Simulation summary

Compound, Symmetry, Case, Method, Remark, Result
PbGe3C2, "P3m1, no. 156", under biaxial strain of -1.5% in the (11-20) plane, r2SCAN meta-GGA, -, cell parameter a 3.641 angstrom; lattice constant c 9.042 angstrom; D_calc 7.101 g/cm^3; average nearest-neighbor distance 2.043 angstrom; shortest Ge–X distance (X in the first shell) 1.936 angstrom; maximum first-shell Ge–neighbour separation r_max 2.200 angstrom
Hf2Mn3Al, P63/mmc, -, r2SCAN meta-GGA, -, R(450 nm) 54 %; R(550 nm) 54 %; R(633 nm) 56 %; R(650 nm) 56 %
Sr2P2S6, P21/c, "Sr vacancy, in the growth that favours it most", r²SCAN with HSE06 band edges, further charges may be stable, defect formation energy E^f for a mid-gap Fermi level 0.01 eV
RbAmSe2 (rubidium americium selenide), "R-3m, no. 166", -, r²SCAN+rVV10, -, bulk elastic modulus 37 GPa
intermetallic Ca2YIn2, "P4/mbm, no. 127", -, r2SCAN meta-GGA, -, zz component of the In electric-field-gradient tensor in its principal axis system 16.4 ×10²¹ V/m²; In-site field-gradient asymmetry parameter 0.84; abs(CQ) for In 305 MHz; highest ν_NQR(In) 47.8 MHz
BaPd3O4 (barium palladium oxide), "Pm-3n, no. 223", -, r2SCAN meta-GGA, -, bulk elastic modulus 159 GPa
Mg2HfO4, C2/m, "interstitial H, in the growth that favours it most", r²SCAN with HSE06 band edges, -, formation energy at the VBM for charge state +1 -2.18 eV; formation energy at the VBM for charge state -1 5.47 eV
Pb7S6Te, "R-3m, no. 166", "selenium incorporated on the tellurium sublattice (Se_Te), site fraction 1/4", HSEsol, -, calculated widest gap in the density of states around EF 0.683 eV; calculated occupied-unoccupied gap 0.683 eV